When the V_Sr defect in trigonal BaSr2O3 in P-3m1, No. 164 (in the growth limit that most favours this defect) is calculated with r²SCAN with HSE06 band edges (remark: further charges may be stable), the formation energy (EF = Eg/2) is 1.06 eV.
When monoclinic LiSbO2 in P21/m, No. 11 is calculated with rev-vdW-DF2, the E_form is -1.73 eV atom⁻¹.